Cd₃SSe₂ (space group #156) by GGA-PBEsol → conventional cell volume 323.5 Å³, number of formula units Z 2
SrCaRu₄As₄ (space group #65) by r²SCAN → cell volume V (20 atoms) 378.6 Å³
Sr₂CrVO₆ (space group #225) by r²SCAN+U → unit cell volume 452.8 Å³, number of atoms in the cell 40
In₅N₂As₃ (space group #5) by DFT-LDA → conventional cell volume (Z = 2) 436.2 Å³
La₂NiAlO₆ (space group #123) by MACE-MPA-0 (machine-learned potential) → conventional cell volume (10 atoms) 113.8 Å³
BaMgS2O8 (space group P-3m1) by MACE-MPA-0 (machine-learned potential) → volume of the unit cell 178.8 Å³, number of atoms in the cell 12
FeNiB (space group Ima2) by PET-OMat-S (machine-learned potential) → cell volume 107.0 Å³, number of formula units Z 4
Ba2Cu2Cr2TeS5 (space group Pm) by GGA-PBEsol → unit-cell volume (12 atoms) 252.0 Å³